DFT results

When a neutral Ge vacancy defect (VGe) (site 3 of 7) in tin germanide SnGe$_{11}$ in Pmm2 (24-atom host supercell) is calculated with GFN1-xTB (tight binding), the density of states within about 0.4 eV of the Fermi level is 0.337 states/eV per atom.

We ran PBEsol on the Sc-Pd-Ni compound Sc$_5$PdNi$_4$ in P4/mmm and found that its density of states within about 0.4 eV of the Fermi level is 0.676 states/eV per atom.